Computed values

PET-OMat-S (machine-learned potential) predicts that Al2 In1 N1 P2 [#119] has a unit cell volume (12 atoms) of 218.3 Å³. PET-OMat-S (machine-learned potential) predicts that Ag2 Au1 Pd2 Sn1 [#1] has a unit cell volume (6 atoms) of 105.3 Å³. r²SCAN gives Ag1 Au1 Pt8 [#10] a unit cell volume (10 atoms) of 156.3 Å³. LDA gives cubic perovskite CsCaCl3 [Pm-3m] a unit cell volume of 144.7 Å³, a number of formula units Z of 1 and a volume per atom of 28.93 Å³. GGA-PBEsol gives Br1 Nb1 Se1 [#216] a cell volume V of 1093 Å³ and a number of formula units Z of 16. r²SCAN+rVV10 predicts that SbCNS3F6 [P-1] has a unit-cell volume (24 atoms) of 373.7 Å³ and a volume per atom of 15.57 Å³. r²SCAN gives Li2CaPb [Fm-3m] a unit cell volume of 343.0 Å³ and a number of atoms in the cell of 16. r²SCAN+D3(BJ)-ATM gives BaGa2Ge2 [I4/mmm] a volume of the conventional unit cell (10 atoms) of 231.9 Å³.